DFT results

With MACE-MPA-0+D3(BJ) (machine-learned potential), we obtain for hexagonal ScInO3 (P63/mmc, hexagonal) a unit-cell volume (10 atoms) of 131.5 Å³ and a volume per atom of 13.15 Å³.
With r²SCAN+rVV10, we obtain for double perovskite Sr2CdWO6 (P21/c, monoclinic) a unit-cell volume (20 atoms) of 270.2 Å³ and a volume per atom of 13.51 Å³.
Calculations on rhombohedral Sc2In2YN5 (R3m, rhombohedral) with LDA yield a unit-cell volume (hexagonal axes, 30 atoms) of 362.0 Å³ and a volume per atom of 12.07 Å³.
With r2SCAN, we obtain for monoclinic TlLuW2O8 (C2/c, monoclinic) a unit-cell volume (48 atoms) of 626.9 Å³ and a volume per atom of 13.06 Å³.
With r2SCAN, we obtain for hexagonal RhB (P-6m2, hexagonal) a unit-cell volume (Z = 1) of 20.76 Å³.
With r²SCAN+U, we obtain for cubic Cd3Co3Fe2O12 (Ia-3d, cubic) a unit-cell volume of 1842 Å³ and a number of atoms in the cell of 160.
Calculations on monoclinic V4CrW (P2/m, monoclinic) with r2SCAN yield a unit-cell volume (6 atoms) of 80.05 Å³.
Calculations on tetragonal EuLiTeH (P4/nmm, tetragonal) with r2SCAN yield a unit-cell volume (Z = 2) of 166.5 Å³ and a volume per atom of 20.81 Å³.
With r2SCAN, we obtain for monoclinic Ba2GaGeP (P21/m, monoclinic) a unit-cell volume of 326.8 Å³, a number of atoms in the cell of 10 and a volume per atom of 32.68 Å³.
Calculations on rhombohedral AgCu7O4 (R-3m, rhombohedral) with WC yield a unit-cell volume (hexagonal axes) of 466.6 Å³ and a number of atoms in the cell of 36.
With r2SCAN, we obtain for tetragonal Rb2PtBr5 (I4/mmm, tetragonal) a unit-cell volume (32 atoms) of 1153 Å³ and a volume per atom of 36.02 Å³.
Calculations on triclinic BiZrO3F (P-1, triclinic) with r²SCAN+rVV10 yield a unit-cell volume of 350.4 Å³ and a number of formula units Z of 4.
With r2SCAN, we obtain for La12BiMg3Al5Se27 (P1) a unit-cell volume (Z = 1) of 1275 Å³ and a volume per atom of 26.57 Å³.
Calculations on triclinic C8H6BrNO3 (P-1, triclinic) with r²SCAN+rVV10 yield a unit-cell volume of 801.8 Å³, a number of atoms in the cell of 76 and a volume per atom of 10.55 Å³.
With PBE, we obtain for tetragonal InLiSe (P4/mmm, tetragonal) a unit-cell volume of 77.80 Å³ and a number of atoms in the cell of 3.
Calculations on monoclinic Na3IrCl6 (P21/c, monoclinic) with r2SCAN yield a unit-cell volume (Z = 2) of 445.0 Å³ and a volume per atom of 22.25 Å³.